DFT results

InN by MS2 -> unit-cell volume 62.62 Å³, number of formula units Z 2
Ca₂Zn₂AsPH₂ (Cm, #8) by r2SCAN meta-GGA -> unit-cell volume 552.1 Å³, number of atoms in the cell 32, volume per atom 17.25 Å³
MoPAs (Cmc21) by BEEF-vdW -> unit-cell volume (Z = 4) 192.8 Å³
SrCaZr₂O₆ (I4̄2m, #121) by MS2 -> unit-cell volume 270.4 Å³, number of formula units Z 2, volume per atom 13.52 Å³
SO2 (Pmc21) by PBEsol+D3 -> unit-cell volume (Z = 4) 160.7 Å³
Ta2BP (P63/mmc) by DFT (PBEsol) -> unit-cell volume (Z = 2) 109.8 Å³
KSrNb₂O₆ (P4/mmm, #123) by r²SCAN+rVV10 -> unit-cell volume 128.6 Å³, number of atoms in the cell 10
Hf₃TaN₄ (P6̄m2, #187) by r²SCAN+SOC -> unit-cell volume 90.45 Å³, number of atoms in the cell 8
CuPt-ordered In₀.₅Ga₀.₅Sb by MACE-MPA-0 (machine-learned potential) -> unit-cell volume (hexagonal axes) 395.6 Å³, number of atoms in the cell 12
CaPd2Tl (P63/mmc) by DFT (PBE) -> unit-cell volume (Z = 2) 170.5 Å³, volume per atom 21.31 Å³
CaIn5O8 (F-43m) by MACE-MPA-0 (machine-learned potential) -> unit-cell volume 829.8 Å³, number of formula units Z 4, volume per atom 14.82 Å³
Ni2TiSn (Fm-3m) by revPBE -> unit-cell volume (Z = 4) 233.9 Å³